compound; space group; case; method; average transverse strain [%]
La2W4SiGe3C2; #107; uniaxial strain ∥ [110]: -0.8%; r2SCAN meta-GGA; 0.172
In5AlP2As4; #99; uniaxial strain ∥ [110]: +1%; DFT (PBEsol); -0.196
CdSnZn2Te4; #82; uniaxial strain ∥ [001]: +1.5%; HSE06 hybrid DFT; -0.572
Gd2BiO2; #139; uniaxial strain ∥ [001]: -0.5%; DFT (PBEsol); 0.089